Calculated properties

We ran r2SCAN on CuAlTeSe (space group Cc, no. 9) and found that its mass-specific isochoric heat capacity at 298 K is 0.312 kJ/(kg K). When CeTcIrSi2 (space group I-4m2) is calculated with r2SCAN, the unscreened plasma energy of the conduction electrons is 2.74 eV, the lowest unscreened intraband plasma energy over electric-field directions is 2.28 eV, the lowest-energy plasmon is 16.77 eV, the solar absorptance of an opaque sample is 48 %, the T$_{lum}$ (film thickness 10 nm) is 26 % and the spectral width of the indefinite-permittivity range is 0.00 eV. We ran r2SCAN on MgCd$_2$RuO$_6$ (space group P2$_1$/c, no. 14) and found that its bare plasma frequency ω$_{pl}$ is 1.37 eV, its rms Fermi velocity ⟨v_F²⟩^(1/2) is 1.43 ×10⁵ m/s, its bulk resistivity × electron mean free path is 41.0 ×10⁻¹⁶ Ω m², its smallest intraband plasma frequency is 1.30 eV, its highest plasma frequency ω$_p$ in any direction is 1.42 eV and its resistivity × MFP along the best axis is 37.7 ×10⁻¹⁶ Ω m². We ran r2SCAN+rVV10 on C10H10AgN3O5 (space group No. 2) and found that its nitrogen 2p occupation number per atom is 3.0, its normalized first moment of the occupied N 2p projected density of states about the VBM is -5.81 eV, its hydrogen 1s occupation number per atom is 0.6 and its normalized first moment of the occupied H 1s projected density of states about the VBM is -6.67 eV. When CsHf$_6$O$_2$N$_7$ (space group C2/m, no. 12) is calculated with r2SCAN+rVV10, the crystallographic density D$_x$ is 8.21 g/cc, the energy relative to competing phases is 53 meV atom⁻¹ and the cohesion energy is 7.15 eV atom⁻¹. When PdAuCu2Sn2 (space group Imma) is calculated with LAK (remark: doubtful: it includes the strain energy of another functional's geometry), the E$_{mix}$ (ref. PdCuSn and AuCuSn, both P4/nmm) is 3.789 meV atom⁻¹. When MnNiCuGa (space group F$\bar{4}$3m, no. 216) is calculated with r2SCAN, the C$_{abs}$/V of a small sphere in water (400–700 nm) is 22 μm²/μm³ and the C$_{abs}$/V of a small sphere in water (700–1350 nm) is 6.9 μm²/μm³. When RbVO2(SO4) (space group P212121) is calculated with r2SCAN, the frequency of the most intense IR-active phonon is 580 cm-1, the maximum IR mode intensity is 1433 km/mol, the combined IR intensity of all vibrational modes is 7980 km/mol and the frequency of the highest polar LO mode is 1311 cm-1.